Simulation summary

PET-OMAD-S (machine-learned potential) run on tetragonal Pb2CSn in No. 115 finished: volume of the unit cell (4 atoms) = 104.6 Å³
MACE-MPA-0+D3(BJ) (machine-learned potential) run on trigonal ScBi3Sb2S9 in No. 156 finished: unit cell volume = 363.5 Å³, number of formula units Z = 1, volume per atom = 24.23 Å³
LDA run on K2O in P42/mnm finished: unit cell volume (6 atoms) = 141.5 Å³
HSE run on WPt3 in P4/mmm finished: cell volume (4 atoms) = 60.65 Å³
r²SCAN run on monoclinic Sr3Pd3Si in No. 12 finished: conventional cell volume = 722.1 Å³, number of atoms in the cell = 28
SevenNet-0 (machine-learned potential) run on cubic AlSn in No. 221 finished: cell volume = 45.57 Å³, number of atoms in the cell = 2
GGA-PBEsol run on orthorhombic SrAu2AgGe in No. 44 finished: unit cell volume (10 atoms) = 214.8 Å³
r²SCAN run on hexagonal CeCuP in No. 194 finished: volume of the unit cell = 115.0 Å³, number of formula units Z = 2, volume per atom = 19.17 Å³
r²SCAN run on Cu2In3Sb2 in C2/m finished: unit cell volume (Z = 2) = 312.6 Å³
GGA-PBEsol run on rhombohedral Zr5Al2C3 in No. 166 finished: cell volume (hexagonal axes, 30 atoms) = 485.3 Å³
LDA run on rhombohedral WRu3Ge4 in No. 146 finished: conventional cell volume (hexagonal axes) = 341.9 Å³, number of atoms in the cell = 24, volume per atom = 14.24 Å³
r²SCAN run on tetragonal Sm2ScAu3Sb4 in No. 122 finished: volume of the conventional unit cell = 968.0 Å³, number of atoms in the cell = 40, volume per atom = 24.20 Å³